Task: estimate the r²SCAN result for Nb4Mo3Rh (Pmmm) (remark: metallic, and in good metals electrons carry most of the heat).
Answer: B/G ratio 2.73, longitudinal sound velocity 5.92 km/s, shear wave velocity 2.94 km/s, Debye-averaged speed of sound 3.30 km/s, Debye temperature (Θ_D) 386 K and κ_min 1.0 W/(m·K)

Q: What does r²SCAN give for Zn2Al2S5 (No. 4)?
A: The B/G ratio is 1.57, the longitudinal sound velocity is 5.32 km/s, the shear wave velocity is 3.12 km/s, the Debye-averaged speed of sound is 3.46 km/s, the Debye temperature (Θ_D) is 375 K and the κ_min is 0.85 W/(m·K).

Task: estimate the r2SCAN+rVV10 result for C18H14F4N2O2 (P-1).
Answer: B/G ratio 2.23, longitudinal sound velocity 4.15 km/s, shear wave velocity 2.20 km/s, Debye-averaged speed of sound 2.46 km/s, Debye temperature (Θ_D) 350 K and κ_min 1.1 W/(m·K)

Task: estimate the r2SCAN+rVV10 result for C8H6ClF3N2O4 (No. 2).
Answer: B/G ratio 2.77, longitudinal sound velocity 3.32 km/s, shear wave velocity 1.64 km/s, Debye-averaged speed of sound 1.84 km/s, Debye temperature (Θ_D) 250 K and κ_min 0.76 W/(m·K)

Q: What does r2SCAN+rVV10 give for C16H40CuN14 (No. 87)?
A: The B/G ratio is 4.74, the longitudinal sound velocity is 3.36 km/s, the shear wave velocity is 1.36 km/s, the Debye-averaged speed of sound is 1.54 km/s, the Debye temperature (Θ_D) is 224 K and the κ_min is 0.80 W/(m·K).

Task: estimate the r²SCAN result for Ni5SiSb (No. 123) (remark: metallic, and in good metals electrons carry most of the heat).
Answer: B/G ratio 2.57, longitudinal sound velocity 5.70 km/s, shear wave velocity 2.88 km/s, Debye-averaged speed of sound 3.23 km/s, Debye temperature (Θ_D) 414 K and κ_min 1.2 W/(m·K)

Q: What does r2SCAN+U give for BaMnMo2O8 (No. 148)?
A: The B/G ratio is 2.04, the longitudinal sound velocity is 4.08 km/s, the shear wave velocity is 2.22 km/s, the Debye-averaged speed of sound is 2.48 km/s, the Debye temperature (Θ_D) is 301 K and the κ_min is 0.79 W/(m·K).

Q: What does r2SCAN+U give for CaTiMo(PO4)3 (No. 161)?
A: The B/G ratio is 2.42, the longitudinal sound velocity is 7.78 km/s, the shear wave velocity is 4.02 km/s, the Debye-averaged speed of sound is 4.50 km/s, the Debye temperature (Θ_D) is 565 K and the κ_min is 1.6 W/(m·K).

Task: estimate the r²SCAN result for Sc4Cu2AgGa (No. 166) (remark: metallic, and in good metals electrons carry most of the heat).
Answer: B/G ratio 2.28, longitudinal sound velocity 5.14 km/s, shear wave velocity 2.70 km/s, Debye-averaged speed of sound 3.02 km/s, Debye temperature (Θ_D) 342 K and κ_min 0.85 W/(m·K)

Task: estimate the r2SCAN+rVV10 result for C14H18O3 (No. 1).
Answer: B/G ratio 1.86, longitudinal sound velocity 3.72 km/s, shear wave velocity 2.08 km/s, Debye-averaged speed of sound 2.32 km/s, Debye temperature (Θ_D) 340 K and κ_min 1.1 W/(m·K)

Task: estimate the r²SCAN result for Cr3CP (No. 63) (remark: metallic, and in good metals electrons carry most of the heat).
Answer: B/G ratio 1.23, longitudinal sound velocity 6.98 km/s, shear wave velocity 4.36 km/s, Debye-averaged speed of sound 4.81 km/s, Debye temperature (Θ_D) 638 K and κ_min 1.7 W/(m·K)

Q: What does r²SCAN give for Sr2Pd4GeAs3 (No. 115) (remark: metallic, and in good metals electrons carry most of the heat)?
A: The B/G ratio is 3.26, the longitudinal sound velocity is 4.22 km/s, the shear wave velocity is 1.97 km/s, the Debye-averaged speed of sound is 2.22 km/s, the Debye temperature (Θ_D) is 244 K and the κ_min is 0.62 W/(m·K).